compound & symmetry & theory & directional harmonic mean hole mass ⟨1/mh*⟩⁻¹ [m_e] \\
\hline
ordered MoS1.5Se0.5 & Pm & r²SCAN+D3(BJ) & 0.763 \\